DFT results

AsTe (space group #12)
functional: r2SCAN+D3(BJ)
volume of the conventional unit cell: 638.3 Å³
number of atoms in the cell: 24
volume per atom: 26.59 Å³

In₂AlSb₂As (space group #156)
functional: SevenNet-0 (machine-learned potential)
volume of the conventional unit cell (6 atoms): 192.8 Å³
volume per atom: 32.13 Å³

Fe4Pd (space group Fmmm)
functional: DFT (r2SCAN)
volume of the conventional unit cell (20 atoms): 253.2 Å³

Ti₄H₅ (space group #166)
functional: DFT (r2SCAN)
volume of the conventional unit cell (hexagonal axes): 488.7 Å³
number of atoms in the cell: 54

ZnAlNO (space group #26)
functional: DFT-PBEsol
volume of the conventional unit cell (8 atoms): 88.22 Å³

GaSi3P (space group Cc)
functional: DFT (r2SCAN)
volume of the conventional unit cell: 402.0 Å³
number of formula units Z: 4
volume per atom: 20.10 Å³

Pt₄Pb (space group #87)
functional: TM
volume of the conventional unit cell (Z = 2): 165.5 Å³
volume per atom: 16.55 Å³

fersmite (calcium metaniobate)
functional: hybrid DFT (HSE06)
volume of the conventional unit cell (Z = 4): 454.0 Å³
volume per atom: 12.61 Å³

CuAu-I-type Ga₂AsSb
functional: PET-OMAD-S (machine-learned potential)
volume of the conventional unit cell: 102.1 Å³
number of atoms in the cell: 4

NiAg4 (space group Immm)
functional: r2SCAN+rVV10
volume of the conventional unit cell: 155.7 Å³
number of atoms in the cell: 10

Al₃P₂As (space group #156)
functional: WC
volume of the conventional unit cell: 127.7 Å³
number of formula units Z: 1
volume per atom: 21.28 Å³

AgC2S2O6F6 (space group P-1)
functional: rVV10
volume of the conventional unit cell: 234.1 Å³
number of atoms in the cell: 17

Ag₂Bi₂SeS₃ (space group #44)
functional: DFT (r2SCAN)
volume of the conventional unit cell: 372.0 Å³
number of atoms in the cell: 16

ZrWO₅ (space group #107)
functional: DFT-PBEsol
volume of the conventional unit cell: 270.7 Å³
number of atoms in the cell: 14
volume per atom: 19.34 Å³

BaYTe2H (space group P4/mmm)
functional: PET-OMAD-S (machine-learned potential)
volume of the conventional unit cell: 150.5 Å³
number of formula units Z: 1

AuBiOTe (space group #129)
functional: HISS+SOC
volume of the conventional unit cell (8 atoms): 165.4 Å³

BiVO2(SeO3)2 (space group P21/c)
functional: DFT (r2SCAN)
volume of the conventional unit cell: 1332 Å³
number of formula units Z: 8
volume per atom: 13.88 Å³

Na₂₄Er₇LuBr₄₈ (space group #2)
functional: r2SCAN+rVV10
volume of the conventional unit cell: 2262 Å³
number of atoms in the cell: 80

Ca₃Rh₈B₆ (space group #69)
functional: DFT (r2SCAN)
volume of the conventional unit cell (68 atoms): 909.8 Å³

CaLaBi (space group I4/mmm)
functional: DFT (r2SCAN)
volume of the conventional unit cell: 404.6 Å³
number of formula units Z: 4

GaAlSb₂ (space group #156)
functional: PBEsol+D3(BJ)
volume of the conventional unit cell (8 atoms): 223.2 Å³
volume per atom: 27.89 Å³

K2CdF6 (space group Fm-3m)
functional: DFT (LDA)
volume of the conventional unit cell (Z = 4): 498.0 Å³

Nb3SiC (space group Cmcm)
functional: DFT (r2SCAN)
volume of the conventional unit cell: 288.0 Å³
number of atoms in the cell: 20

Pb4SeTe3 (space group Cmmm)
functional: DFT (LDA)
volume of the conventional unit cell: 496.6 Å³
number of formula units Z: 2

PtCo₄ (space group #87)
functional: DFT-PBEsol
volume of the conventional unit cell (10 atoms): 114.2 Å³

MgCoP2O7 (space group P21/c)
functional: r2SCAN+U
volume of the conventional unit cell (44 atoms): 484.0 Å³
volume per atom: 11.00 Å³

Co₅ZnO₈ (space group #216)
functional: DFT-PBEsol
volume of the conventional unit cell (Z = 4): 514.2 Å³

ZrTiGe₂O₈ (space group #82)
functional: DFT-PBEsol
volume of the conventional unit cell (24 atoms): 237.6 Å³
volume per atom: 9.900 Å³

SrTaNO2 (space group Ima2)
functional: DFT (r2SCAN)
volume of the conventional unit cell: 263.1 Å³
number of atoms in the cell: 20

PtI₂Br (space group #15)
functional: DFT (r2SCAN)
volume of the conventional unit cell (32 atoms): 1067 Å³

CaCo₂Ge₂ (space group #139)
functional: DFT (r2SCAN)
volume of the conventional unit cell (Z = 2): 160.0 Å³

Li₅CrCl₈ (space group #65)
functional: r2SCAN+U
volume of the conventional unit cell (28 atoms): 531.7 Å³